Computed values

compound	space group	system	theory	result
Sc2AsTe	P63/mmc	-	PET-OMat-S (machine-learned potential)	frequency of the lowest Γ-point optical mode (negative values denote imaginary frequencies) 78.16 cm^-1
monoclinic aluminum niobate	-	-	r2SCAN meta-GGA	volume 11.8 Å3/atom
La2O2Te	I4/mmm	-	r²SCAN shifted to the HSE06 gap	photon energy hν at the 1 per micron onset of direct absorption 3.06 eV; calculated offset of the absorption onset above the band gap 0.28 eV; photon energy hν at the 10 per micron onset of direct absorption 3.18 eV; direct absorption coefficient at 589 nm 0.00 per μm; photovoltaic efficiency limit of a 0.5 μm film from direct optical transitions 3.5 %
Pt$_6$SrNaB$_2$	P6/mmm, hexagonal	-	r2SCAN meta-GGA	N_4d(E$_F$) of Sr in states/(eV·Sr atom) 0.18; N_5d(E$_F$) of Pt in states/(eV·Pt atom) 0.24; N_2p(E$_F$) of B in states/(eV·B atom) 0.17
IrSr$_3$Ge$_3$	Cmcm, orthorhombic	-	r2SCAN meta-GGA	interband imaginary permittivity ε″ at 3 eV 10; interband imaginary permittivity ε″ at 5 eV 6.7
NbTaPbO$_6$	P$\bar{3}$1c, trigonal	-	r2SCAN meta-GGA	nearest-neighbour bond length d(Nb–O) 1.99 Å; nearest-neighbour bond length d(Ta–O) 1.99 Å; nearest-neighbour bond length d(Pb–O) 2.57 Å
ordered In$_{0.5}$Al$_{0.5}$P	I$\bar{4}$2d, tetragonal	vanadium replacing In	r²SCAN with HSE06 band edges	no-phonon line energy for hole trapping by the defect in charge state -1 1.91 eV; relaxation energy E$_{rel}$ (hole capture, initial charge -1) 0.18 eV; mean phonon energy ħω for hole capture at q = -1 32 meV; lower-bound estimate of the Huang–Rhys parameter S for hole trapping in charge state -1 5.7; classical hole capture barrier from the configuration coordinate diagram (initial charge -1) 4.02 eV; vertical emission energy for radiative hole capture by the -1 state 1.72 eV
UNa$_2$Te$_2$O$_{10}$	C2/m, monoclinic	-	r²SCAN shifted to the HSE06 gap	photon energy hν at the 1 per micron onset of direct absorption 4.07 eV; calculated offset of the absorption onset above the band gap 0.13 eV; photon energy hν at the 10 per micron onset of direct absorption 4.83 eV; direct absorption coefficient at 589 nm 0.00 per μm; photovoltaic efficiency limit of a 0.5 μm film from direct optical transitions 0.0 %
TmAsSe	Pnma, orthorhombic	-	r2SCAN meta-GGA	absorption cross section per particle volume (C$_{abs}$/V) for a small sphere immersed in water, 400 to 700 nm 15 μm²/μm³; absorption cross section per particle volume (C$_{abs}$/V) for a small sphere immersed in water, 700 to 1350 nm 3.1 μm²/μm³
Cu$_2$B$_2$Se$_3$S	C2, monoclinic	-	r2SCAN meta-GGA	energy above the convex hull 43 meV per atom; cohesive energy of the solid 4.08 eV atom⁻¹; calculated density 5.37 g/cm³
PaInTlCl$_6$	P$\bar{3}$1c, trigonal	-	r²SCAN+rVV10	average Bader charge of Tl 0.80 e; average Bader charge of In 0.83 e; average Bader charge of Pa 2.48 e; average Bader charge of Cl -0.68 e
Pt$_5$Rh$_4$V$_4$	I4/m, tetragonal	-	r2SCAN meta-GGA	principal EFG component V$_{zz}$ at the V site 0.56 ×10²¹ V/m²; V NQCC (absolute value) 0.710 MHz; highest pure quadrupole resonance frequency of vanadium 0.152 MHz; principal EFG component V$_{zz}$ at the Rh site 3.25 ×10²¹ V/m²; (V$_{xx}$ − V$_{yy}$)/V$_{zz}$ at the Rh site 0.87
Rh2PtIn	I4/mmm	-	r2SCAN meta-GGA	CIE L* 85; a* -1; color parameter b* 4; CIELAB chroma 4
SrCu2As2	I4/mmm	-	r2SCAN meta-GGA	E$_f$ -0.60 eV atom⁻¹
dinickel germanide (Ni$_2$Ge)	P4/nmm, tetragonal	-2% biaxial strain in the (001) plane	DFT (PBEsol)	elastic strain energy 8.964 meV per atom; average in-plane normal stress (+ tensile, − compressive) -6.085 GPa
LiMn2(PO4)2·2H2O	P1	-	r²SCAN+U	CBM effective mass 11.00 mₑ
ordered AlP$_{0.5}$Sb$_{0.5}$	P3m1, trigonal	at 1 GPa	DFT-LDA	calculated electronic band gap 0.23 eV
GaIrBa	P4/nmm, tetragonal	-	r²SCAN+rVV10	worst-axis resistivity scaling figure of merit ρ$_0$ × λ 592 ×10⁻¹⁶ Ω m²
RbLiNp2Te4	Cmcm	-	r²SCAN+rVV10	principal EFG component V$_{zz}$ at the Rb site 1.55 ×10²¹ V/m²; (V$_{xx}$ − V$_{yy}$)/V$_{zz}$ at the Rb site 0.03; Rb NQCC (absolute value) 4.99 MHz; highest pure quadrupole resonance frequency of rubidium 2.49 MHz; principal EFG component V$_{zz}$ at the Li site -0.05 ×10²¹ V/m²; (V$_{xx}$ − V$_{yy}$)/V$_{zz}$ at the Li site 0.42
(100) PdLa$_3$ surface	Pnma, orthorhombic	3.6 Å film	HSE06 hybrid DFT	E$_{vac}$ − E$_F$ 2.93 eV
Th$_2$RbSe$_6$	Immm, orthorhombic	-	r²SCAN+rVV10	interband imaginary permittivity ε″ at 0.5 eV 0.00; interband imaginary permittivity ε″ at 0.75 eV 0.00; interband imaginary permittivity ε″ at 1 eV 0.00; interband imaginary permittivity ε″ at 1.25 eV 0.00; interband imaginary permittivity ε″ at 1.5 eV 0.25; interband imaginary permittivity ε″ at 2 eV 1.4
Pd$_3$Zr$_2$Mg$_2$	R3m, rhombohedral	-	r2SCAN meta-GGA	worst-axis resistivity scaling figure of merit ρ$_0$ × λ 34.6 ×10⁻¹⁶ Ω m²
KNaPuF6	P-31c	-	r²SCAN+U	net spin moment 0.44 μ_B/atom
TiTaNb2	P4/mmm	-	r2SCAN meta-GGA	CIE L* 73; a* 8; color parameter b* -3; CIELAB chroma 9
Al$_3$Ga$_8$La$_3$	Immm, orthorhombic	-	r2SCAN meta-GGA	absorption cross section per particle volume (C$_{abs}$/V) for a small sphere immersed in water, 400 to 700 nm 11 μm²/μm³; absorption cross section per particle volume (C$_{abs}$/V) for a small sphere immersed in water, 700 to 1350 nm 3.3 μm²/μm³
Y$_{15}$LuO$_{24}$	C2, monoclinic	at 300 K	r2SCAN meta-GGA	lattice thermal conductivity (κ$_l$) along [100] 10 W/(m·K); b-direction phonon thermal conductivity k$_{ph}$ 11 W/(m·K); lattice thermal conductivity along the c axis 11 W/(m·K)
orthorhombic YFeO3	Pnma	-	r2SCAN meta-GGA	net spin moment 0.00 μ_B/atom
Cu$_4$Sc$_3$Ge$_4$	Immm, orthorhombic	spin-orbit: if heavy	phonons alone in r²SCAN, at 300 K	ρ$_{ph}$(300 K) 19.78 uOhm cm; electron mean free path λ at 300 K (r2SCAN, with any SOC correction) 16.1 nm
BaPdS2	Cmcm	-3% biaxial strain in the (001) plane, other dimensions held	HSE06 hybrid DFT	mean nearest-neighbor separation 2.524 Å; distance from barium to the closest atom in its first coordination shell 3.057 Å; maximum first-shell bond length around barium 3.380 Å
Ba4SbPO	I4mm	-	r²SCAN+rVV10	largest phonon frequency in the Brillouin zone 376 cm^-1; maximum longitudinal phonon frequency at the Gamma point 310 cm^-1
V$_3$O$_5$F	Pm, monoclinic	-	HSE06 hybrid DFT	calculated minimum direct energy gap 1.09 eV
B2 TiRu	Pm-3m	Cu substituting for Ti, 12.5% Cu	r2SCAN meta-GGA	density of electronic states g(E) within roughly 0.4 eV on either side of the Fermi level 0.577 states/eV per atom